DFT results

| Compound | Space group | Method | Result |
|---|---|---|---|
| Al2As3Ga | P63mc, #186 | DFT-PBEsol | conventional cell volume 273.4 Å³; number of atoms in the cell 12 |
| BaSr3O4 | Pm-3m | DFT-r2SCAN | conventional cell volume 147.0 Å³; number of formula units Z 1 |
| ordered Ba0.5Sr0.5Hf0.5Zr0.5O3 | P42/m, #84 | MACE-MPA-0 (machine-learned potential) | conventional cell volume (20 atoms) 294.1 Å³ |
| vacancy-ordered double perovskite Cs2PbCl6 | Fm-3m | DFT-r2SCAN | conventional cell volume 1171 Å³; number of atoms in the cell 36 |
| Ag5Cl2PS4 | Amm2, #38 | DFT-PBEsol | conventional cell volume 492.4 Å³; number of atoms in the cell 24 |
| MgAgLa4HgSn | Pmmm | DFT-HSE06 | conventional cell volume 241.6 Å³; number of atoms in the cell 8 |
| C2MoSi | P63mc, #186 | PET-OMat-S (machine-learned potential) | conventional cell volume 93.16 Å³; number of atoms in the cell 8; volume per atom 11.64 Å³ |
| MoReSe4 | P-6m2, #187 | rev-vdW-DF2 | conventional cell volume (Z = 1) 121.3 Å³; volume per atom 20.22 Å³ |
| BiCa2Mg2P2SbSr2 | Cm, #8 | DFT-r2SCAN | conventional cell volume (Z = 2) 581.3 Å³; volume per atom 29.07 Å³ |
| C2SiTi | R3m, #160 | AM05 | conventional cell volume (hexagonal axes) 139.1 Å³; number of atoms in the cell 12 |
| AlAs2Ga3P2 | R3m, #160 | DFT-HSE06 | conventional cell volume (hexagonal axes) 519.7 Å³; number of formula units Z 3 |
| CsF4Mo | P2/m, #10 | DFT-r2SCAN | conventional cell volume (Z = 2) 230.9 Å³ |
| Ba2MgNZn | P4/mmm, #123 | rev-vdW-DF2 | conventional cell volume (5 atoms) 135.6 Å³ |
| AsGeNiZr | P4/nmm, #129 | DFT-r2SCAN | conventional cell volume (Z = 2) 128.6 Å³ |
| Cs2Cu2SSe | Amm2, #38 | DFT-HSE06 | conventional cell volume 435.4 Å³; number of formula units Z 2; volume per atom 36.29 Å³ |
| GaGeNaS3Se | P1, #1 | DFT-r2SCAN | conventional cell volume 175.8 Å³; number of atoms in the cell 7 |